Crystal	Symmetry	Functional	Mean interband ε2 from 800 to 2500 nm
YAg2Sn3Se6 (yttrium silver tin selenide)	No. 12	r2SCAN+rVV10	6.2
Yb2MgSi2 (ytterbium magnesium silicide)	No. 127	DFT-r2SCAN	23
GdCu2In	Fm-3m	DFT-r2SCAN	26
ZrSi2 (zirconium silicide)	No. 180	DFT-r2SCAN	26